{"formula": "LaNb2O6", "sg": "#12", "xc": "PBEsol+DMFT", "electronic heat capacity coefficient γ [mJ/(mol K²)]": 1.998}
{"formula": "Zr2MoSi2", "sg": "#127", "case": "applied [110]–[001] shear of +5.4%", "xc": "PBEsol+DMFT", "electronic heat capacity coefficient γ [mJ/(mol K²)]": 4.170}
{"formula": "SrCoZnP", "sg": "P4/nmm", "case": "(101) surface, 3.5 Å film", "xc": "PBEsol+DMFT", "electronic heat capacity coefficient γ [mJ/(mol K²)]": 10.796}
{"formula": "NiWSe4", "sg": "#13", "case": "-0.75% strain applied along the [100] axis", "xc": "PBEsol+DMFT", "electronic heat capacity coefficient γ [mJ/(mol K²)]": 12.276}
{"formula": "PrMo2Si2C", "sg": "P4/mmm", "case": "-1.5% biaxial strain in the (001) plane", "xc": "PBEsol+DMFT", "electronic heat capacity coefficient γ [mJ/(mol K²)]": 7.926}
{"formula": "Mo3InO9", "sg": "#183", "xc": "PBEsol+DMFT", "electronic heat capacity coefficient γ [mJ/(mol K²)]": 33.85}
{"formula": "Mo2SnC", "sg": "#160", "xc": "PBEsol+DMFT", "electronic heat capacity coefficient γ [mJ/(mol K²)]": 6.788}
{"formula": "Ta5Ru", "sg": "#12", "xc": "PBEsol+DMFT", "electronic heat capacity coefficient γ [mJ/(mol K²)]": 10.056}
{"formula": "Co7Al", "sg": "#225", "case": "biaxial ε∥ = +1.5%, (001) plane", "xc": "PBEsol+DMFT", "electronic heat capacity coefficient γ [mJ/(mol K²)]": 70.896}
{"formula": "Ni6IrPt", "sg": "#123", "case": "with the lattice vectors of Rh6IrPt", "xc": "PBEsol+DMFT", "electronic heat capacity coefficient γ [mJ/(mol K²)]": 99.44}
{"formula": "SrMnP", "sg": "#129", "case": "pressurized to 1.5 GPa", "xc": "PBEsol+DMFT", "electronic heat capacity coefficient γ [mJ/(mol K²)]": 30.03}
{"formula": "Ti2Ru4Ni2Al3Si", "sg": "#107", "xc": "PBEsol+DMFT", "electronic heat capacity coefficient γ [mJ/(mol K²)]": 10.20}
{"formula": "Sc2Cu2S5", "sg": "P42/m", "xc": "PBEsol+DMFT", "electronic heat capacity coefficient γ [mJ/(mol K²)]": 6.669}
{"formula": "Ti6AgSe8", "sg": "#148", "xc": "PBEsol+DMFT", "electronic heat capacity coefficient γ [mJ/(mol K²)]": 59.77}
{"formula": "Ta2WTi", "sg": "#216", "xc": "PBEsol+DMFT", "electronic heat capacity coefficient γ [mJ/(mol K²)]": 14.652}
{"formula": "FeGe2", "sg": "#140", "xc": "PBEsol+DMFT", "electronic heat capacity coefficient γ [mJ/(mol K²)]": 32.37}